When LaAu2Li2 (I4/mmm) is calculated with MACE-MPA-0 (machine-learned potential), the volume of the conventional unit cell is 214.7 Å³ and the number of atoms in the cell is 10.
When MoAlB4 (P6/mmm) is calculated with rSCAN, the volume of the unit cell (Z = 1) is 51.26 Å³.
We ran HSE on SrLiSF (P4/nmm, tetragonal) and found that its unit-cell volume is 140.5 Å³ and its number of formula units Z is 2.
When NiCu2Zn (I-4m2, tetragonal) is calculated with r²SCAN, the unit cell volume is 92.16 Å³ and the number of formula units Z is 2.
When B2NP (P-4m2, tetragonal) is calculated with GGA-PBEsol, the unit cell volume (Z = 1) is 34.44 Å³.
We ran r2SCAN+rVV10 on Ba2Pd3AuBi4 (P-4m2, tetragonal) and found that its volume of the unit cell (10 atoms) is 265.5 Å³ and its volume per atom is 26.55 Å³.
We ran PET-MAD-S 1.6 (machine-learned potential) on ZrC (R3m, rhombohedral) and found that its unit cell volume (hexagonal axes, Z = 33) is 1081 Å³.
When LaMgRu (P-62m, hexagonal) is calculated with r²SCAN, the cell volume (Z = 3) is 198.0 Å³.
When CoCu3Al2 (C2/m, monoclinic) is calculated with PET-OMat-S (machine-learned potential), the cell volume (Z = 2) is 153.8 Å³ and the volume per atom is 12.82 Å³.
We ran r2SCAN+rVV10 on Zn2AuSbO6 (Pmna, orthorhombic) and found that its volume of the unit cell is 244.2 Å³, its number of formula units Z is 2 and its volume per atom is 12.21 Å³.
When MoCu4 (I4/m) is calculated with vdW-DF2, the volume of the unit cell is 140.0 Å³ and the number of formula units Z is 2.
When Zr2TiCu3 (P4/mmm, tetragonal) is calculated with HSEsol, the unit cell volume is 96.55 Å³ and the number of formula units Z is 1.
When PdPtLiZn (I4/mmm, tetragonal) is calculated with vdW-DF2, the unit cell volume is 243.4 Å³ and the number of atoms in the cell is 16.
We ran r²SCAN on Sc2SiAs (Cmcm) and found that its unit cell volume (Z = 4) is 311.0 Å³.
We ran r2SCAN+D3(BJ) on MgCdSSe (Pmc21) and found that its cell volume (8 atoms) is 202.4 Å³ and its volume per atom is 25.30 Å³.
When HgZnSe2 (Cm, monoclinic) is calculated with GGA-PBEsol (remark: doubtful: it relaxed to a cell whose proportions differ from the given one's by over 8%), the volume of the conventional unit cell (8 atoms) is 204.6 Å³ and the volume per atom is 25.57 Å³.